First-principles data

Mg5ZnO6 (P-4m2)
functional: r²SCAN
unit cell volume: 173.3 Å³
number of atoms in the cell: 12

FeCoSn₄ (I422, No. 97)
functional: PET-OMat-S (machine-learned potential)
unit cell volume (Z = 2): 227.6 Å³

WAl (P-6m2, No. 187)
functional: PET-OMat-S (machine-learned potential)
unit cell volume (2 atoms): 31.37 Å³
volume per atom: 15.69 Å³

BaMgBiBr (R-3m)
functional: PET-OMAD-S (machine-learned potential)
unit cell volume (hexagonal axes): 834.6 Å³
number of formula units Z: 6

Al₂B₅N₄P₃ (Imm2, No. 44)
functional: PET-OMAD-S (machine-learned potential)
unit cell volume: 267.5 Å³
number of atoms in the cell: 28

Tl₄CaPu₃O₁₂ (Im-3m, No. 229)
functional: r²SCAN
unit cell volume: 635.2 Å³
number of atoms in the cell: 40

MgZn₃O₄ (Pm, No. 6)
functional: BLYP
unit cell volume: 101.6 Å³
number of formula units Z: 1

Hg₂ZnSSe₂ (Cm, No. 8)
functional: r²SCAN
unit cell volume: 309.6 Å³
number of atoms in the cell: 12

MoPt₃Al₂ (P4/mmm, No. 123)
functional: HSE12s
unit cell volume (6 atoms): 86.25 Å³

Sc₅Hf₃N₈ (R-3m, No. 166)
functional: GGA-PBEsol
unit cell volume (hexagonal axes, Z = 3): 538.1 Å³

IrRh (Pmmn, No. 59)
functional: MACE-MPA-0 (machine-learned potential)
unit cell volume: 56.92 Å³
number of atoms in the cell: 4

HgZn₄Se₃Te₂ (R3m, No. 160)
functional: GGA-PBEsol
unit cell volume (hexagonal axes): 770.5 Å³
number of formula units Z: 3
volume per atom: 25.68 Å³

KHgBr₃ (Pm-3m, No. 221)
functional: PET-MAD-S 1.6 (machine-learned potential)
unit cell volume (Z = 1): 170.4 Å³

In₂SnO₅ (Cmcm, No. 63)
functional: HSE
unit cell volume: 449.9 Å³
number of atoms in the cell: 32

Mg₅ZnS₂Te₄ (Cm, No. 8)
functional: r²SCAN
unit cell volume (24 atoms): 692.6 Å³

In₅AlAs₄Sb₂ (P3m1, No. 156)
functional: r²SCAN
unit cell volume (Z = 1): 356.2 Å³
volume per atom: 29.68 Å³